Calculated properties

Calculations on tetragonal Hf2Mg2Zr in I4/mmm with DFT (r2SCAN) yield an average Bader volume per Mg atom of 12.8 Å^3, an average Bader volume per Hf atom of 33.6 Å^3 and an average Bader volume per Zr atom of 18.9 Å^3. With r²SCAN+U, we obtain for tetragonal CaF4Ni in I4/mcm an energy separation between the spin-up and spin-down valence band maxima of 0.32 eV and a spin splitting between the conduction band edges of 1.79 eV. With HSE06 with spin–orbit coupling, we obtain for rhombohedral Al4CdSSb4 in R3m a S (undoped, 600 K) of -273 uV/K and a S (undoped, 900 K) of -218 uV/K. Calculations on tetragonal Al2GaLa5 in I4/mcm with DFT (r2SCAN) yield an inverse volume compressibility of 41.9 GPa.